Within RPBE, the (112) surface of Sc3Pt7Si4 (C2/m) (remark: on (112), next to Pt, Sc and Si) is found to have a RPBE activation energy for N₂* dissociation of 2.41 eV, a RPBE activation energy for N₂ dissociation from the gas phase of 2.21 eV, a dissociative chemisorption energy of N₂ with fragments on neighbouring sites at the RPBE level of 0.60 eV and a transition-state energy E_TS for dissociative adsorption of N₂ with the RPBE functional of 2.21 eV.